Computed values

r²SCAN gives Pt12Ga3Ge (P4/mmm) a Pt 5d partial density of states at the Fermi level per eV per Pt atom of 0.70, a Ga 4s partial density of states at the Fermi level per eV per Ga atom of 0.011, a Ga 4p partial density of states at the Fermi level per eV per Ga atom of 0.013, a Ge 4s partial density of states at the Fermi level per eV per Ge atom of 0.001 and a Ge 4p partial density of states at the Fermi level per eV per Ge atom of 0.016.